We ran r2SCAN+rVV10 on a (10-10) slab of hexagonal Ge3 Sb3 Sc10 (space group P-62m) and found that its surface energy is 1.40 J/m2.
We ran GGA-PBEsol on the (110) surface of Au2HfAl (space group Fm-3m) and found that its surface energy is 1.48 J/m2.
We ran r²SCAN on a (010) slab of orthorhombic B4 Rh5 Sr2 (space group Fmmm) (top layer a half layer of Sr2Rh, then 2 B) and found that its surface energy is 1.38 J/m2.
We ran r²SCAN on a (21-30) slab of hexagonal Bi2 Co1 Zr6 (space group P-62m) (ISPIN = 1) and found that its surface energy is 1.41 J/m2.
We ran r²SCAN on a (100) slab of cubic Mg3 N1 Sb1 (space group Pm-3m) (remark: may be polar) and found that its surface energy is 1.17 J/m2.
We ran r²SCAN on a (11-22) slab of hexagonal Al2 Li1 N3 Sr1 (space group P63/mmc) and found that its surface energy is 0.56 J/m2.
When a (101) slab of tetragonal Ca5 Sr4 (space group I4/mmm) (top layer a half layer of Sr2Ca, then SrCa2) is calculated with r²SCAN, the surface energy is 0.46 J/m2.
We ran PET-OMat-S (machine-learned potential) on a (010) slab of orthorhombic Co1 Mo1 Ni2 Si5 (space group Imm2) (t_film = 7.6 Å) and found that its surface energy is 1.53 J/m2.
When a (101) slab of tetragonal Ga2 Mg1 Te4 (space group I-4) is calculated with r2SCAN+rVV10 (remark: may be polar), the surface energy is 0.50 J/m2.
We ran r²SCAN on a (111) slab of orthorhombic La1 Ni1 Si2 (space group Cmcm) (ISPIN = 1) and found that its surface energy is 1.32 J/m2.
We ran r²SCAN on the (110) surface of CuNbO3 (space group C2/m) (ending in O over O and Cu) and found that its surface energy is 0.63 J/m2.
We ran DFT-LDA on a (100) slab of tetragonal Ca1 Ge2 Ni1 Si1 (space group I4mm) (t_film = 6.3 Å) (remark: doubtful: it includes the strain energy of another functional's geometry) and found that its surface energy is 1.12 J/m2.